Calculated properties

* FrAm(PO4)2 in C2/m: DFT (r2SCAN) hole effective mass along [010] 1.1 m₀, m_h at 2° to [100] 4.6 m₀
* C6N4S2Cl2 in P21/c: r2SCAN+rVV10 number of electrons in occupied 3p states per Cl atom 5.0, Cl 3p-band center vs. VBM (occupied states) -3.53 eV
* SnH5C2PO3 in Cc: DFT (r2SCAN) powder SHG coefficient 0.99 pm/V, d_max for E(2ω) ∥ E(ω) 1.77 pm/V, Miller coefficient 0.131 pm/V
* InSnBr4 in C2/m: DFT (r2SCAN) shear modulus of elasticity 5 GPa, Young's modulus 13 GPa
* 2H-WSe2, Mo in an interstitial position (Mo_i): r2SCAN+rVV10 with HSE06 band edges (remark: further charges may be stable) ZPL energy for hole capture by the +1 charge state 0.80 eV, average vibrational quantum for hole capture by a center of charge +1 21 meV
* La4N2Te2Se in C2/m: r2SCAN+rVV10 formation energy per atom -2.00 eV per atom
* BaMg2NiZn in P4/mmm: DFT (r2SCAN) 400–700 nm absorption cross section per volume of a sphere in water in the small-particle limit 14 μm²/μm³, 700–1350 nm absorption cross section per volume of a sphere in water in the small-particle limit 7.6 μm²/μm³
* Tl2Cu2SnS4 in Ibam: DFT (r2SCAN) splitting of the top two valence bands 0.13 eV